{"compound": "Zr3NbC4", "space_group": "R-3m", "method": "r2SCAN", "imaginary part of the dielectric constant due to interband transitions at 0.5 eV": 41, "imaginary part of the dielectric constant due to interband transitions at 0.75 eV": 20, "imaginary part of the dielectric constant due to interband transitions at 1 eV": 13, "imaginary part of the dielectric constant due to interband transitions at 1.25 eV": 10, "imaginary part of the dielectric constant due to interband transitions at 1.5 eV": 9.8, "imaginary part of the dielectric constant due to interband transitions at 2 eV": 13}
{"compound": "CdSc2S4", "space_group": "Fd-3m", "method": "B3LYP", "a [Å]": 10.899, "experimental value": "a = 10.733 Å (spinel)"}
{"compound": "ZnPbP8", "space_group": "P2_1/m", "method": "HSE06", "calculated band-gap energy [eV]": 0.59}
{"compound": "SrPt2ZnGe", "system": "(100) film, about 9 Å thick (on the ordered crystal's own axes)", "method": "HSE12s", "work function Φ [eV]": 3.72}
{"compound": "LaPd3 on InGaP2(110)", "method": "r²SCAN with HSE06 band edges", "remark": "this method failed its lab check", "n-type Schottky barrier [eV]": 0.81, "p-type Schottky barrier [eV]": 0.93}
{"compound": "Dy2NiIr", "space_group": "P2_1/m", "method": "r2SCAN", "formation energy from the elements [eV atom⁻¹]": -0.72}
{"compound": "VHf2WC4", "space_group": "Pmmm", "method": "PBEsol+DMFT", "largest long-lived d-shell local moment in the paramagnetic state [Bohr magnetons]": 0.309, "maximum instantaneous local moment of a d shell [Bohr magnetons]": 1.803, "quasiparticle mass enhancement": 1.167}
{"compound": "Fe3Ge2", "space_group": "P-6m2", "method": "r2SCAN", "⟨q_Bader⟩(Fe) [e]": 0.18, "⟨q_Bader⟩(Ge) [e]": -0.27}
{"compound": "SrTaBr7", "space_group": "P2_1/m", "method": "r2SCAN", "remark": "doubtful", "me* [m₀]": 3.30}
{"compound": "Sr0.5Pb0.5SnO3/LaAl0.5Sc0.5O3 on GdScO3(001)", "method": "a dielectric-dependent hybrid+SOC", "remark": "this method failed a lab check: barrier for electrons", "conduction-band offset (LaAl0.5Sc0.5O3 minus Sr0.5Pb0.5SnO3) [eV]": 2.484}
{"compound": "La3AgIn2", "space_group": "P4/mmm", "method": "r2SCAN", "5d orbital population per La atom (occupied states)": 2.2, "occupied La 5d band centre relative to EF [eV]": -1.66, "4f orbital population per La atom (occupied states)": 0.1, "occupied La 4f band centre relative to EF [eV]": -1.10, "4d orbital population per Ag atom (occupied states)": 9.7, "occupied Ag 4d band centre relative to EF [eV]": -4.99}
{"compound": "Ra2MnZn2As2O2", "space_group": "I4/mmm", "method": "r2SCAN", "radium electric field gradient (Vzz) [×10²¹ V/m²]": -5.96, "radium electric field gradient (EFG) asymmetry parameter": 0.00, "manganese electric field gradient (Vzz) [×10²¹ V/m²]": 14.0, "manganese electric field gradient (EFG) asymmetry parameter": 0.00, "magnitude of the Mn quadrupole coupling constant [MHz]": 112, "position of the highest-frequency peak in the manganese NQR spectrum [MHz]": 33.5}
{"compound": "Sr3S2Te", "space_group": "P-3m1", "system": "lattice parameters set to Ba3S2Te values", "method": "HSE06", "calculated band-gap energy [eV]": 2.68}
{"compound": "Mg2Ge3S3Se2", "space_group": "R-3m", "method": "PBEsol", "mh* (harmonic average over directions) [m₀]": 0.425, "polycrystalline shear modulus in the Voigt-Reuss-Hill approximation [GPa]": 43.13, "modulus of elasticity (Hill average) [GPa]": 107.4, "stiffness matrix element C11 [GPa]": 127.8, "stiffness matrix element C12 [GPa]": 38.69}
{"compound": "ZnMn2CrO6", "space_group": "P1", "method": "r²SCAN+U", "μ_0M_s [T]": 1.18, "Fermi-level spin polarization [%]": 100}
{"compound": "Co6AgIrAl8", "space_group": "Pm-3m", "method": "PET-OMat-S (machine-learned potential)", "incompressibility [GPa]": 163}